Calculated properties

crystal & symmetry & theory & result \\
\hline
monoclinic K2UPuS4 & P2/m, monoclinic & r2SCAN+rVV10 & plasma frequency 0.72 eV; RMS Fermi velocity 1.21 ×10⁵ m/s; minimum plasma energy ħω_p 0.09 eV; maximum plasma energy ħω_p 1.11 eV \\
Y4Ir3 & R-3m & r²SCAN & plasma frequency 3.66 eV; RMS Fermi velocity 4.97 ×10⁵ m/s; bulk resistivity × electron mean free path 18.8 ×10⁻¹⁶ Ω m²; minimum plasma energy ħω_p 3.54 eV; maximum plasma energy ħω_p 3.72 eV; figure of merit ρλ along the optimal transport axis 18.2 ×10⁻¹⁶ Ω m² \\
orthorhombic Ba3In9Sn2 & Immm, orthorhombic & r²SCAN & plasma frequency 3.53 eV; RMS Fermi velocity 6.01 ×10⁵ m/s; bulk resistivity × electron mean free path 25.8 ×10⁻¹⁶ Ω m²; minimum plasma energy ħω_p 3.42 eV; maximum plasma energy ħω_p 3.61 eV; figure of merit ρλ along the optimal transport axis 24.5 ×10⁻¹⁶ Ω m² \\
hexagonal Zr2PtAl3 & P6_3/mmc, hexagonal & r²SCAN & plasma frequency 2.88 eV; RMS Fermi velocity 3.10 ×10⁵ m/s; bulk resistivity × electron mean free path 20.7 ×10⁻¹⁶ Ω m²; minimum plasma energy ħω_p 1.89 eV; maximum plasma energy ħω_p 4.21 eV; figure of merit ρλ along the optimal transport axis 10.8 ×10⁻¹⁶ Ω m² \\
orthorhombic Y2AuGe3 & Fmmm, orthorhombic & r²SCAN & plasma frequency 3.09 eV; RMS Fermi velocity 5.01 ×10⁵ m/s; bulk resistivity × electron mean free path 28.3 ×10⁻¹⁶ Ω m²; minimum plasma energy ħω_p 2.55 eV; maximum plasma energy ħω_p 3.34 eV; figure of merit ρλ along the optimal transport axis 24.7 ×10⁻¹⁶ Ω m² \\
orthorhombic Ag14AuIn & Amm2, orthorhombic & r²SCAN & plasma frequency 7.18 eV; RMS Fermi velocity 11.6 ×10⁵ m/s; bulk resistivity × electron mean free path 11.7 ×10⁻¹⁶ Ω m²; minimum plasma energy ħω_p 6.99 eV; maximum plasma energy ħω_p 7.32 eV; figure of merit ρλ along the optimal transport axis 11.3 ×10⁻¹⁶ Ω m² \\
hexagonal Y3Rh2PtIn3 & P-62m, hexagonal & r²SCAN & plasma frequency 3.62 eV; RMS Fermi velocity 4.41 ×10⁵ m/s; bulk resistivity × electron mean free path 17.9 ×10⁻¹⁶ Ω m²; minimum plasma energy ħω_p 2.80 eV; maximum plasma energy ħω_p 4.87 eV; figure of merit ρλ along the optimal transport axis 11.1 ×10⁻¹⁶ Ω m² \\
trigonal Ba2Pd4AlSn & P-3m1, trigonal & r²SCAN & plasma frequency 4.76 eV; RMS Fermi velocity 6.52 ×10⁵ m/s; bulk resistivity × electron mean free path 15.4 ×10⁻¹⁶ Ω m²; minimum plasma energy ħω_p 1.06 eV; maximum plasma energy ħω_p 5.79 eV; figure of merit ρλ along the optimal transport axis 10.6 ×10⁻¹⁶ Ω m² \\
tetragonal Rh5Ga4Ge & P4/mmm, tetragonal & r²SCAN & plasma frequency 4.44 eV; RMS Fermi velocity 5.40 ×10⁵ m/s; bulk resistivity × electron mean free path 14.9 ×10⁻¹⁶ Ω m²; minimum plasma energy ħω_p 4.24 eV; maximum plasma energy ħω_p 4.82 eV; figure of merit ρλ along the optimal transport axis 11.6 ×10⁻¹⁶ Ω m² \\
tetragonal PtAgAu2 & P4/mmm, tetragonal & r²SCAN & plasma frequency 6.73 eV; RMS Fermi velocity 8.65 ×10⁵ m/s; bulk resistivity × electron mean free path 10.8 ×10⁻¹⁶ Ω m²; minimum plasma energy ħω_p 6.66 eV; maximum plasma energy ħω_p 6.86 eV; figure of merit ρλ along the optimal transport axis 10.3 ×10⁻¹⁶ Ω m² \\
TiFeNi6 & P4/mmm & r²SCAN & plasma frequency 3.35 eV; RMS Fermi velocity 2.84 ×10⁵ m/s; bulk resistivity × electron mean free path 17.1 ×10⁻¹⁶ Ω m²; minimum plasma energy ħω_p 3.33 eV; maximum plasma energy ħω_p 3.40 eV; figure of merit ρλ along the optimal transport axis 16.0 ×10⁻¹⁶ Ω m² \\
YCo2NiB & P4/mmm & r²SCAN & plasma frequency 1.73 eV; RMS Fermi velocity 3.16 ×10⁵ m/s; bulk resistivity × electron mean free path 56.9 ×10⁻¹⁶ Ω m²; minimum plasma energy ħω_p 1.70 eV; maximum plasma energy ħω_p 1.79 eV; figure of merit ρλ along the optimal transport axis 50.7 ×10⁻¹⁶ Ω m² \\
orthorhombic PrRe4Si2 & Cmmm, orthorhombic & r²SCAN & plasma frequency 3.53 eV; RMS Fermi velocity 3.73 ×10⁵ m/s; bulk resistivity × electron mean free path 16.1 ×10⁻¹⁶ Ω m²; minimum plasma energy ħω_p 2.22 eV; maximum plasma energy ħω_p 4.27 eV; figure of merit ρλ along the optimal transport axis 11.3 ×10⁻¹⁶ Ω m² \\
hexagonal TaRuAs & P-6m2, hexagonal & r²SCAN & plasma frequency 3.55 eV; RMS Fermi velocity 6.18 ×10⁵ m/s; bulk resistivity × electron mean free path 25.7 ×10⁻¹⁶ Ω m²; minimum plasma energy ħω_p 3.54 eV; maximum plasma energy ħω_p 3.56 eV; figure of merit ρλ along the optimal transport axis 25.2 ×10⁻¹⁶ Ω m² \\
monoclinic Mg4Pt2Ag3 & C2/m, monoclinic & r²SCAN & plasma frequency 6.61 eV; RMS Fermi velocity 9.49 ×10⁵ m/s; bulk resistivity × electron mean free path 11.2 ×10⁻¹⁶ Ω m²; minimum plasma energy ħω_p 6.39 eV; maximum plasma energy ħω_p 6.85 eV; figure of merit ρλ along the optimal transport axis 10.5 ×10⁻¹⁶ Ω m² \\
rhombohedral PdGa12Al6 & R-3, rhombohedral & r²SCAN & plasma frequency 4.99 eV; RMS Fermi velocity 7.45 ×10⁵ m/s; bulk resistivity × electron mean free path 15.6 ×10⁻¹⁶ Ω m²; minimum plasma energy ħω_p 4.75 eV; maximum plasma energy ħω_p 5.44 eV; figure of merit ρλ along the optimal transport axis 13.4 ×10⁻¹⁶ Ω m² \\